{"compound": "F6 K2 Na1 Sb1", "space_group": "P2₁/c", "system": "121Sb Mössbauer spectrum", "method": "r2SCAN", "δ(Sb) relative to InSb [mm/s]": -12.46, "antimony nuclear quadrupole coupling e²Qq [mm/s]": -0.42, "EFG Vzz (Sb) [×10²¹ V/m²]": 0.96, "antimony electric field gradient (EFG) asymmetry parameter": 0.79}
{"compound": "K2TlSbI6", "space_group": "R3", "system": "121Sb Mössbauer spectrum", "method": "r2SCAN+rVV10", "δ(Sb) relative to InSb [mm/s]": -8.38, "antimony nuclear quadrupole coupling e²Qq [mm/s]": -0.05, "EFG Vzz (Sb) [×10²¹ V/m²]": 0.112, "antimony electric field gradient (EFG) asymmetry parameter": 0.00}
{"compound": "V₅MoSb₂ (vanadium molybdenum antimonide)", "space_group": "P4̄m2", "system": "121Sb Mössbauer spectrum", "method": "r2SCAN", "δ(Sb) relative to InSb [mm/s]": 3.66, "antimony nuclear quadrupole coupling e²Qq [mm/s]": -0.46, "EFG Vzz (Sb) [×10²¹ V/m²]": 1.05, "antimony electric field gradient (EFG) asymmetry parameter": 0.31}
{"compound": "CsIr₂Sb₂ (cesium iridium antimonide)", "space_group": "I4/mmm", "system": "121Sb Mössbauer spectrum", "method": "r2SCAN+rVV10", "δ(Sb) relative to InSb [mm/s]": 0.82, "antimony nuclear quadrupole coupling e²Qq [mm/s]": 4.59, "EFG Vzz (Sb) [×10²¹ V/m²]": -10.5, "antimony electric field gradient (EFG) asymmetry parameter": 0.00}
{"compound": "Na3ScSb2Te6", "space_group": "C2/m", "system": "121Sb Mössbauer spectrum", "method": "r2SCAN+rVV10", "δ(Sb) relative to InSb [mm/s]": -7.03, "antimony nuclear quadrupole coupling e²Qq [mm/s]": -0.10, "EFG Vzz (Sb) [×10²¹ V/m²]": 0.22, "antimony electric field gradient (EFG) asymmetry parameter": 0.06}